DFT results

Si: silicon with 3 Si removed, in charge state −2, structure 9f13fd was studied in PBEsol, where its energy change from the start equals -1.70 eV.